Q: What does MVS give for Co$_4$Ga$_3$Sn (space group R$\bar{3}$m) (remark: other calculations of this phase find no net moment)?
A: The total magnetic moment per formula unit is 2.17 μB.

Task: estimate the r2SCAN result for wolframite InNbO$_4$.
Answer: total magnetic moment per formula unit 0.00 μB

Task: estimate the PBEsol+SOC result for MnMoCo$_2$ (space group P4/mmm).
Answer: total magnetic moment per formula unit 1.08 μB

Q: What does r2SCAN give for MoMn$_3$Al$_2$C$_2$ (space group P3m1) (remark: the magnetic order is undecided)?
A: The total magnetic moment per formula unit is 0.00 μB.

Q: What does PBE give for ReB$_2$ (space group Pmmn)?
A: The total magnetic moment per formula unit is 0.00 μB.

Task: estimate the r2SCAN result for Mg$_4$Zr$_3$N$_7$ (space group R3).
Answer: total magnetic moment per formula unit 0.00 μB

Q: What does r2SCAN+rVV10 give for NaIn$_5$Se$_8$ (space group F$\bar{4}$3m)?
A: The total magnetic moment per formula unit is 0.00 μB.

Task: estimate the rVV10 result for RhCo$_3$ (space group P$\bar{6}$m2).
Answer: total magnetic moment per formula unit 5.68 μB

Task: estimate the RPBE result for MoCo (space group Pm$\bar{3}$m) (remark: another spin order may be lower).
Answer: total magnetic moment per formula unit 2.23 μB

Q: What does PBE give for NbIrSi (space group Pnma)?
A: The total magnetic moment per formula unit is 0.00 μB.

Task: estimate the WC result for TiCo$_2$Ge (space group Fm$\bar{3}$m).
Answer: total magnetic moment per formula unit 2.00 μB

Q: What does r2SCAN+rVV10 give for CdP2 (space group Pna21)?
A: The total magnetic moment per formula unit is 0.00 μB.

Task: estimate the r2SCAN result for Nb$_4$MoSi$_2$P (space group I4/mcm).
Answer: total magnetic moment per formula unit 0.00 μB

Task: estimate the HSE06 result for Ni$_2$GeO$_4$ (space group Fd$\bar{3}$m) (remark: other calculations of this phase find no net moment).
Answer: total magnetic moment per formula unit 4.00 μB

Q: What does vdW-DF3-opt2 give for NbAs (space group I4$_1$md)?
A: The total magnetic moment per formula unit is 0.00 μB.

Q: What does r2SCAN+rVV10 give for hexagonal CoVTe₄ (space group P6̄m2) (remark: another spin order may be lower)?
A: The total magnetic moment per formula unit is 1.02 μB.

Q: What does r2SCAN+U+rVV10 give for CaTiF$_5$ (space group C2/c) (remark: the magnetic order is undecided)?
A: The total magnetic moment per formula unit is 1.00 μB.

Task: estimate the PBE0 result for pyrochlore Lu$_2$V$_2$O$_7$.
Answer: total magnetic moment per formula unit 2.00 μB

Q: What does r2SCAN give for Ti$_6$VFe$_5$N$_2$ (space group R$\bar{3}$m)?
A: The total magnetic moment per formula unit is 6.3 μB.

Task: estimate the r2SCANh result for CaPbTi$_2$O$_6$ (space group Pmn2$_1$).
Answer: total magnetic moment per formula unit 0.00 μB

Q: What does PBEsol give for Mn3Co4Ga (space group P4/mmm)?
A: The total magnetic moment per formula unit is 12.01 μB.

Q: What does r2SCAN give for UAgCu4 (space group F-43m) (remark: not the ground state)?
A: The total magnetic moment per formula unit is 2.31 μB.

Q: What does r2SCAN+rVV10 give for NbVO4 (space group Pmn21) (remark: another spin order may be lower)?
A: The total magnetic moment per formula unit is 2.00 μB.

Task: estimate the AM05 result for rhombohedral YMn₂In (space group R3m) (remark: doubtful: a missing or small moment may come from starting with too little spin, or none).
Answer: total magnetic moment per formula unit 0.00 μB

Q: What does HSE06 give for GeCu$_3$O$_4$ (space group Pc) (remark: another spin order may be lower)?
A: The total magnetic moment per formula unit is 1.00 μB.

Q: What does r2SCAN give for MnOs2 (space group Cmcm)?
A: The total magnetic moment per formula unit is 0.00 μB.

Task: estimate the HLE17 result for MoFe$_3$ (space group Cmcm) (remark: doubtful; another spin order may be lower).
Answer: total magnetic moment per formula unit 6.75 μB

Task: estimate the r2SCAN result for DyCuOSe (space group P4/nmm) (remark: other calculations of this phase find no net moment).
Answer: total magnetic moment per formula unit 4.98 μB

Task: estimate the r2SCAN result for Ta5Fe6GeSb4 (space group R3m).
Answer: total magnetic moment per formula unit 1.0 μB

Task: estimate the r2SCAN+U result for LaCuO$_3$ (space group C2/c).
Answer: total magnetic moment per formula unit 0.00 μB

Q: What does r2SCAN give for GdSi (space group Pnma) (remark: in its own antiferromagnetic order)?
A: The total magnetic moment per formula unit is 0.00 μB.

Q: What does r2SCAN+rVV10 give for LaCo$_3$Ni$_2$ (space group P6/mmm) (remark: the magnetic order is undecided)?
A: The total magnetic moment per formula unit is 5.05 μB.